Simulation summary

GGA-PBEsol gives KLaZr2O6 (I-42m) a conventional cell volume (20 atoms) of 273.6 Å³.